Simulation summary

r²SCAN+rVV10 run on NaLiHfBr6 in P-31c, no. 163 finished: formation energy = -1.67 eV/atom
DFT (PBEsol) run on Cu2IrAg in P4/mmm, no. 123 finished: formation energy = 0.18 eV/atom
r2SCAN meta-GGA run on BaAg4Ga2 in Cmmm finished: formation energy = -0.23 eV/atom
revPBE+D3 run on Rb3Sb2Br9 in P-3m1 finished: formation energy = -1.18 eV/atom